Calculated properties

compound & space group & case & experiment & theory & remark & result \\
\hline
monoclinic Ga₇BN₈ & Cm, no. 8 & Cr_Ga defect, site 4b at 0.34 0.24 0.17, in the growth that favours it most & - & r2SCAN with HSE06 band edges & - & formation energy in the -3 charge state with the Fermi level at the valence band maximum 12.01 eV \\
tetragonal MgNi₂IrB & P4/mmm, no. 123 & - & - & r2SCAN & - & (ρλ)_max (worst transport axis) 85.2 ×10⁻¹⁶ Ω m² \\
PbFCl-type calcium hydride bromide & - & at 600 K & - & r2SCAN+rVV10 & - & lattice thermal conductivity (kL) 2.0 W/m-K; κL (isotopically pure) 2.0 W/m-K; lattice thermal conductivity of a polycrystal with 100 nm grains 1.7 W/m-K; thermal diffusivity of the lattice 1.1 mm²/s; CV per unit volume 1.89 MJ/(m³ K); anharmonic phonon linewidth as a percentage of phonon frequency (weighted by heat capacity) 6.4 \\
R-3m GeSb2Te4(0001) on Pnma GeSe(001) & - & - & - & r2SCAN+rVV10 with HSE06 band edges & - & CBM of GeSb₂Te₄ relative to GeSe -1.03 eV \\
rhombohedral SrNi₂TeO₆ & R3, no. 146 & at 300 K & - & r2SCAN+U & - & lattice thermal conductivity (kL) 4.8 W/m-K; κL (isotopically pure) 4.8 W/m-K; lattice thermal conductivity of a polycrystal with 100 nm grains 3.0 W/m-K; thermal diffusivity of the lattice 1.8 mm²/s; CV per unit volume 2.74 MJ/(m³ K); anharmonic phonon linewidth as a percentage of phonon frequency (weighted by heat capacity) 2.1 \\
cubic MgTiIrIn & F4̄3m, no. 216 & - & - & r2SCAN & - & average volume per atom 16.6 Å^3/atom \\
rhombohedral CdInSbS & R3m, no. 160 & hole-type charge carriers & - & HSE06 with spin–orbit coupling & - & thermopower at 900 K for a doping level of 1e+18 cm⁻³ 8 uV/K; thermopower at 900 K for a doping level of 1e+19 cm⁻³ 88 uV/K; thermopower at 900 K for a doping level of 1e+20 cm⁻³ 132 uV/K \\
monoclinic Zn₂SiF₈ & C2/m, no. 12 & - & - & r2SCAN & - & average self-force constant of Zn 160 N/m; average self-force constant of Si 609 N/m; average self-force constant of F 170 N/m \\
monoclinic K₃La₂ScSe₆ & C2/m, no. 12 & - & - & HSE06 & - & theoretical min. direct gap 3.09 eV; theoretical electronic band gap Eg with SOC included 2.61 eV; theoretical minimum direct band gap with spin-orbit coupling 3.07 eV \\
triclinic MgAl₂Te₃Se & P1, no. 1 & - & - & r2SCAN+rVV10 & - & effective electron mass at 2° to the [110] direction 0.28 m_e; effective electron mass at 2° to the [11̄0] direction 0.47 m_e; effective electron mass at 2° to the ab-plane normal 0.74 m_e \\
tetragonal CuGaS₂ (110) covered by rhombohedral Sr₂NBr (101̄1) & - & - & - & r2SCAN+rVV10 & - & work of separation 0.477 J m⁻²; closest atomic contact across the interface 2.40 Å; interface dipole Δ -0.662 eV \\
La2P4O13 & C2/c & - & - & r2SCAN & - & modulus of elasticity in shear 36.5 GPa; Young's modulus 90.1 GPa; Poisson ratio (ν) 0.23; crystallographic density Dx 3.67 g/cm³; hydrostatic bulk modulus 52.8 GPa; universal elastic anisotropy (AU) 0.75 \\
hexagonal BTO & - & hole-type charge carriers & - & r2SCAN with spin–orbit coupling & - & maximum PF/τ at 300 K 7.8 ×10¹⁰ W/(m K² s); maximum PF/τ at 600 K 21 ×10¹⁰ W/(m K² s); maximum PF/τ at 900 K 28 ×10¹⁰ W/(m K² s) \\
hexagonal Hf₃Pd₂Pb₃ & P6̄2m, no. 189 & - & - & PET-MAD-S 1.6 (machine-learned potential) & - & lowest zone-center optical phonon frequency (negative if imaginary) 39.10 1/cm \\
tetragonal Hf₂Pt₂AlSb & I4̄2d, no. 122 & - & - & r2SCAN & - & maximum longitudinal piezoelectric stress coefficient 0.24 C/m²; maximum longitudinal piezoelectric strain coefficient 1.5 pC/N; max. shear d coefficient 2.8 pC/N; abs(dh) 0.0 pC/N; effective g33 along the optimum direction 8.8 mV m/N; largest squared electromechanical coupling coefficient for thickness vibration 0.1 % \\
orthorhombic Ba₄InNbO₈ & Cmmm, no. 65 & (111) face, outermost layer O, subsurface 2 Ba, from the bulk band edges & - & r2SCAN & - & surface ionization potential 4.00 eV \\
a-Ge₃₆Si₉Se₅₅ (at.%) & - & - & - & r2SCAN+D3 & a learned potential made the glass & E_form -0.206 eV per atom \\
tetragonal CeBiTe & P4/nmm, no. 129 & - & - & PET-OMat-S (machine-learned potential) & - & elastic modulus C44 23.54 GPa; Poisson's ratio from the Hill-averaged bulk and shear moduli 0.269; vL (polycrystal) 3.276 km/s; transverse acoustic velocity vT in polycrystalline form 1.842 km/s; θD^el 192.9 K \\
monoclinic BiSbF₈ & P2₁/m, no. 11 & - & - & r2SCAN+rVV10 & - & stiffness matrix element C11 46.0 GPa; stiffness matrix element C12 24.5 GPa; stiffness matrix element C13 29.9 GPa; stiffness matrix element C22 57.6 GPa; stiffness matrix element C23 31.3 GPa; stiffness matrix element C33 74.1 GPa \\
tetragonal CuCd₂InSe₄ & I4̄2m, no. 121 & - & - & r2SCAN+rVV10 & - & crystallographic density Dx 5.69 g/cm³; E_hull (compound itself excluded from the hull) 8 meV/atom; atomization energy per atom 3.15 eV per atom \\
hexagonal MgCrB₄ & P6/mmm, no. 191 & - & - & r2SCAN & - & modulus of elasticity in shear 160 GPa; Young's modulus 367 GPa; Poisson ratio (ν) 0.15; crystallographic density Dx 3.79 g/cm³; hydrostatic bulk modulus 171 GPa; universal elastic anisotropy (AU) 0.90 \\
tetragonal Hf₄WMn₅ & P4/mmm, no. 123 & - & - & PET-OMat-S (machine-learned potential) & - & average volume per atom 15.3 Å^3/atom \\
NaLiMoBr6 & P-31c & - & - & r2SCAN+U+rVV10 & - & heat of formation -1.13 eV per atom \\
rock-salt niobium monocarbide & Fm3̄m, no. 225 & - & zone-centre TO phonon = 17 THz (zone-centre optical mode, TO and LO not distinguished) & optB86b-vdW & without LO-TO splitting & ω_max(Γ) 530 1/cm \\